Computed values

According to r²SCAN+rVV10, C10H22Cl4N2Pd (space group P2_1/c, no. 14) has a CBM effective mass of 16.00 m_e. According to r²SCAN+U+rVV10, Tl3Mn2Br8 (space group C2/m) has a centroid of the occupied Br 4p PDOS (E_F = 0) of -1.77 eV. At the DFT (r2SCAN) level, calcium silicon nitride (space group P2_1/c, no. 14) shows an E_f of -1.42 eV per atom. At the DFT (r2SCAN) level, Zr3Pt3Sb4 (space group I-43d, no. 220) shows a zz component of the Zr electric-field-gradient tensor in its principal axis system of 3.12 ×10²¹ V/m², an electric field gradient asymmetry η at the zirconium nucleus of 0.00, a Zr quadrupolar coupling magnitude of 13.3 MHz, a max. NQR freq. (Zr) of 3.99 MHz, a zz component of the Sb electric-field-gradient tensor in its principal axis system of -15.1 ×10²¹ V/m² and an electric field gradient asymmetry η at the antimony nucleus of 0.00.